DFT results

tetragonal In4AuAg3Ba2 (P-4m2); r²SCAN; energy above the convex hull: 39 meV per atom; crystal binding energy relative to isolated atoms: 2.99 eV per atom; DOS at the Fermi level: 0.56 per eV per atom; γ_band: 13.3 mJ/(mol K²); ρ: 7.75 g/cm³; E_form (SOC): -0.426 eV per atom
tetragonal GaAg4Te5 (I4/m); r²SCAN+rVV10; energy above the convex hull: 74 meV per atom; crystal binding energy relative to isolated atoms: 2.91 eV per atom; DOS at the Fermi level: 0.48 per eV per atom; γ_band: 11.4 mJ/(mol K²); ρ: 7.78 g/cm³; E_form (SOC): -0.083 eV per atom
monoclinic Cr4Hf2Ge3C3 (C2/c); r²SCAN; energy above the convex hull: 47 meV per atom; crystal binding energy relative to isolated atoms: 5.43 eV per atom; DOS at the Fermi level: 0.47 per eV per atom; γ_band: 13.2 mJ/(mol K²); ρ: 8.87 g/cm³; E_form (SOC): -0.333 eV per atom
monoclinic Ag3BaAs2 (C2/m); r²SCAN; energy above the convex hull: 20 meV per atom; crystal binding energy relative to isolated atoms: 3.21 eV per atom; DOS at the Fermi level: 0.22 per eV per atom; γ_band: 3.12 mJ/(mol K²); ρ: 7.44 g/cm³